Boltzmann transport at a constant relaxation time (r2SCAN's bands fitted to HSE06's, with spin-orbit coupling) predicts that 2H-WTe2 (temperature: 600, bands: hse06, doping: 19) has a Seebeck coefficient with 10¹⁹ holes per cm³ at 600 K from the bands alone of 355 μV/K, a conductivity mass with 10¹⁹ holes per cm³ at 600 K of 0.52 mₑ, a complexity factor with 10¹⁹ holes per cm³ at 600 K of 1.9, a peak power factor with holes at 600 K for 10 fs of 13.9 μW/(cm K²), a peak power factor with holes at 600 K for 10 fs along the best axis of 20.0 μW/(cm K²) and a ratio of the best axis's peak power factor with holes at 600 K to the worst axis's at that doping of 10.4.